First-principles data

Q: What does r²SCAN give for Sc$_{4}$Hf$_{3}$NbN$_{8}$ (R$\bar{3}$m)?
A: The G is 184 GPa, the Young's modulus is 442 GPa, the transverse contraction ratio is 0.20, the density is 8.43 g cm⁻³, the bulk modulus under hydrostatic loading is 249 GPa and the universal anisotropy is 0.04.